Simulation summary

Q: What does r2SCAN meta-GGA give for CaY2Au4Zn (R-3m)?
A: The formation energy is -0.8 eV atom⁻¹.

Q: What does HSE06 hybrid DFT give for Ga4InP4Sb (No. 160)?
A: The formation energy is -0.4 eV atom⁻¹.

Task: estimate the DFT-LDA result for CuPdPtCo (No. 216) (remark: doubtful: it includes the strain energy of another functional's geometry).
Answer: formation energy 0.1 eV atom⁻¹

Task: estimate the r2SCAN meta-GGA result for Lu2Si2O7 (P43212).
Answer: formation energy -3.5 eV atom⁻¹

Task: estimate the r2SCAN meta-GGA result for SnNb4C2Sb (No. 187).
Answer: formation energy -0.5 eV atom⁻¹

Q: What does r2SCAN meta-GGA give for Ru7Pd5As36 (P-3)?
A: The formation energy is -0.3 eV atom⁻¹.

Q: What does r2SCAN+SOC give for Ga4InAs5 (No. 160) (remark: doubtful: it includes the strain energy of another functional's geometry)?
A: The formation energy is -0.4 eV atom⁻¹.

Task: estimate the AM05 result for AlB2-type ZrB2.
Answer: formation energy -1.1 eV atom⁻¹
In experiments on ZrB2 (P6/mmm), the formation enthalpy is -322.6 kJ/mol (C32, 298 K).

Q: What does r2SCAN+rVV10 give for C4H7CuNO5 (P21/c)?
A: The formation energy is -0.7 eV atom⁻¹.

Q: What does r2SCAN meta-GGA give for Sr3N2 (No. 206)?
A: The formation energy is -0.7 eV atom⁻¹.
When Sr3N2 (phase not stated) is measured, the formation enthalpy is -385.93 kJ/mol, or -0.79998 eV/atom (298 K).

Task: estimate the r2SCAN meta-GGA result for ZrGe2SiO8 (No. 65).
Answer: formation energy -2.5 eV atom⁻¹

Q: What does PBEsol+D3 give for InAuI4 (No. 82)?
A: The formation energy is -0.7 eV atom⁻¹.

Task: estimate the r2SCAN meta-GGA result for KBa7Sr7GdO32 (No. 1).
Answer: formation energy -2.0 eV atom⁻¹

Q: What does r2SCAN+rVV10 give for Sc5Sb4Se (No. 71)?
A: The formation energy is -1.3 eV atom⁻¹.

Task: estimate the r2SCAN+rVV10 result for NO2F (No. 2).
Answer: formation energy -0.5 eV atom⁻¹

Task: estimate the r2SCAN meta-GGA result for LaPdPb (P-62m).
Answer: formation energy -0.9 eV atom⁻¹